Simulation summary

According to r2SCAN+rVV10, Rb2NiAs2 [Cmcm, #63] has a formation energy of -0.52 eV per atom. At the HSE06 level, Ti3VS8 [R-3m, #166] shows a calculated band gap of 0.00 eV.